DFT results

## SrSiAsP in I212121
PET-OMat-S (machine-learned potential) results
cell volume (16 atoms): 393.4 Å³

## HfPdNiGa in F-43m
r2SCAN meta-GGA results
cell volume: 240.4 Å³
number of atoms in the cell: 16
volume per atom: 15.02 Å³

## PtCuAg4 in C2/m
r2SCAN meta-GGA results
cell volume (12 atoms): 191.8 Å³
volume per atom: 15.98 Å³

## ScIr2Sn2 in Pmmn
r2SCAN meta-GGA results
cell volume (Z = 2): 193.2 Å³

## Ag2InGaTe4 in I-4
r2SCAN meta-GGA results
cell volume: 518.1 Å³
number of formula units Z: 2

## KSi8As3 in P2_1/m
r2SCAN meta-GGA results
cell volume (24 atoms): 568.1 Å³

## HfTaCN in P4/mmm
MS2 results
cell volume (4 atoms): 44.81 Å³

## rutile MnF2 in P42/mnm
DFT (PBEsol) results
cell volume: 77.10 Å³
number of atoms in the cell: 6
volume per atom: 12.85 Å³